Crystal	Space group	Functional	Remark	Result
BeLaO5Sr2	Pnma	r2SCAN+rVV10	the magnetic order is undecided	largest local moment 0.52 μB; magnetization 0.10 T; E(lowest non-FM order) − E(FM) 1 meV per magnetic atom
FeGa	P4/mmm	r2SCAN+rVV10	-	largest local moment 2.59 μB; magnetization 0.00 T; Fermi-level spin polarization magnitude 0.00 %; E(lowest non-FM order) − E(FM) -139 meV per magnetic atom
Li2Sn2Sr3	Immm	DFT (r2SCAN)	the magnetic order is undecided	largest local moment 0.02 μB; magnetization 0.02 T; Fermi-level spin polarization magnitude 24 %
Co3Ni2Rh6Be2Al3	P4/mmm	DFT-PBEsol	the magnetic order is undecided	largest local moment 1.81 μB; magnetization 0.43 T; Fermi-level spin polarization magnitude 46 %; E(lowest non-FM order) − E(FM) 1 meV per magnetic atom
GaLa3	Pm-3m	DFT (r2SCAN)	the magnetic order is undecided	largest local moment 0.09 μB; magnetization 0.04 T; Fermi-level spin polarization magnitude 13 %; E(lowest non-FM order) − E(FM) 1 meV per magnetic atom
GdO6SnTa	Pna21	DFT (r2SCAN)	the magnetic order is undecided	largest local moment 6.88 μB; magnetization 0.00 T; E(lowest non-FM order) − E(FM) -0.5 meV per magnetic atom
LaYb2N3	P63/mmc	DFT (r2SCAN)	the magnetic order is undecided	largest local moment 0.75 μB; magnetization 0.00 T; Fermi-level spin polarization magnitude 0.00 %; E(lowest non-FM order) − E(FM) -4 meV per magnetic atom
Cd3OTi3	Fd-3m	DFT (r2SCAN)	the magnetic order is undecided	largest local moment 0.28 μB; magnetization 0.00 T; Fermi-level spin polarization magnitude 0.00 %; E(lowest non-FM order) − E(FM) -1 meV per magnetic atom
Cl6NbV	P2/m	r2SCAN+U+rVV10	-	largest local moment 2.11 μB; magnetization 0.00 T; E(lowest non-FM order) − E(FM) -3 meV per magnetic atom
Ca5La4Ge10	Amm2	DFT (r2SCAN)	-	largest local moment 0.06 μB; magnetization 0.01 T; Fermi-level spin polarization magnitude 4 %; E(lowest non-FM order) − E(FM) 14 meV per magnetic atom
Cl9Mn2NSr4	P-421m	r2SCAN+U+rVV10	-	largest local moment 3.75 μB; magnetization 0.00 T; E(lowest non-FM order) − E(FM) -268 meV per magnetic atom
Mn3Nb2V	R-3m	DFT (r2SCAN)	-	largest local moment 2.24 μB; magnetization 0.55 T; Fermi-level spin polarization magnitude 42 %